Calculated properties

At the r²SCAN level, GdPt2 in Pnma shows a density of 15.17 g/cm³, a cohesive energy of 6.15 eV/atom and a states at Fermi level of 0.57 per eV per atom.
According to r²SCAN, ZrRuPtSi2 in I-4m2 has a volume of 16 Å³ per atom.
At the HSE03 level, the (100) facet of Zn5S2Se2Te in Imm2 (t_film = 6.0 Å) shows a surface ionization energy of 5.6 eV.
At the rev-vdW-DF2 level, a 2D sheet of brucite-type H2NiO2 (N = 2 layers) shows a surface electron affinity of 1.8 eV.
According to GGA-PBE, InGaN2 in P3m1 (in the unit cell of InAlN2) (remark: without LO-TO splitting) has a top optical phonon of 662 cm⁻¹.
Experimentally, Zr5Ge3 (P63/mcm) has a density of 7.29 g/cm³ (Mn5Si3 type, x-ray density). At the r²SCAN level, Zr5Ge3 in P6_3/mcm shows a density of 7.04 g/cm³, an energy above competing phases of -12 meV/atom, a cohesive energy of 5.89 eV/atom and a states at Fermi level of 0.42 per eV per atom.
At the GGA-PBE level, Mn4Rh4C in P4/mmm shows a calculated band gap of 0.0 eV.
According to GGA-PBEsol, Hg5SeTe4 in R3m has an energy of formation of -0.1 eV per atom.
According to r²SCAN, ZrH2 in R-3m has a net moment of 0.0 μB per atom.
According to PBEsol against the same mixture, Ba3Ho2O6 in R-3c (compare: mixture) has an energy in PBEsol above the mixture of its competing phases of 18 meV per atom.
According to r²SCAN, Ca4FeCo(CN)4 in C2/m has a volume of 14 Å³ per atom.
According to WC, Mo2N in P42/mnm (on the lattice of Ti2N) has a density of states within about 0.2 eV of the Fermi level of 0.697 states/eV per atom.